hybrid DFT (HSE06) predicts that PbGeSTe [Cm, #8] has a unit cell volume of 445.2 Å³, a number of atoms in the cell of 16 and a volume per atom of 27.82 Å³. DFT (PBEsol) predicts that YC [Cmcm] has a unit cell volume (Z = 4) of 125.0 Å³ and a volume per atom of 15.62 Å³. r²SCAN+rVV10 predicts that La3Bi2Te [Immm] has a unit cell volume of 425.8 Å³ and a number of atoms in the cell of 12. DFT (PBEsol) predicts that the Nb-V-Cr-Co compound Nb3VCr2Co2 [Pmm2, #25] has a unit cell volume of 107.6 Å³ and a number of formula units Z of 1.